First-principles data

Hf2Cu3Ga (No. 69) | r2SCAN | energy above hull 70 meV/atom | cohesive energy 4.80 eV/atom | states at Fermi level 0.69 per eV per atom | unenhanced Sommerfeld coefficient 9.84 mJ/(mol K²) | density 11.03 g/cm³ | formation energy with spin-orbit coupling -0.253 eV/atom
NaAuGa3 (I4mm) | r2SCAN | energy above hull 23 meV/atom | cohesive energy 2.85 eV/atom | states at Fermi level 0.37 per eV per atom | unenhanced Sommerfeld coefficient 4.35 mJ/(mol K²) | density 7.22 g/cm³ | formation energy with spin-orbit coupling -0.256 eV/atom
Y2Pd3Zn5 (C2/c) | r2SCAN | energy above hull 54 meV/atom | cohesive energy 3.39 eV/atom | states at Fermi level 0.39 per eV per atom | unenhanced Sommerfeld coefficient 9.2 mJ/(mol K²) | density 7.73 g/cm³
WNi3Zn2 (P4/mmm) | r2SCAN | energy above hull 40 meV/atom | cohesive energy 4.29 eV/atom | states at Fermi level 0.49 per eV per atom | unenhanced Sommerfeld coefficient 6.96 mJ/(mol K²) | density 11.25 g/cm³ | formation energy with spin-orbit coupling -0.141 eV/atom
IrV2S4 (C2/m) | r2SCAN | energy above hull 79 meV/atom | cohesive energy 4.99 eV/atom | states at Fermi level 0.27 per eV per atom | unenhanced Sommerfeld coefficient 4.48 mJ/(mol K²) | density 6.16 g/cm³ | formation energy with spin-orbit coupling -0.952 eV/atom
PdCrTe4 (No. 10) | r2SCAN+rVV10 | energy above hull 14 meV/atom | cohesive energy 3.39 eV/atom | states at Fermi level 0.33 per eV per atom | unenhanced Sommerfeld coefficient 4.68 mJ/(mol K²) | density 7.26 g/cm³ | formation energy with spin-orbit coupling -0.351 eV/atom
Ta3Fe8In (P3m1) | r2SCAN | energy above hull 23 meV/atom | cohesive energy 5.34 eV/atom | states at Fermi level 0.64 per eV per atom | unenhanced Sommerfeld coefficient 18.1 mJ/(mol K²) | density 11.22 g/cm³ | formation energy with spin-orbit coupling -0.043 eV/atom
Pd6SbAs2 (No. 12) | r2SCAN | energy above hull 101 meV/atom | cohesive energy 3.96 eV/atom | states at Fermi level 0.43 per eV per atom | unenhanced Sommerfeld coefficient 9.18 mJ/(mol K²) | density 10.23 g/cm³ | formation energy with spin-orbit coupling -0.297 eV/atom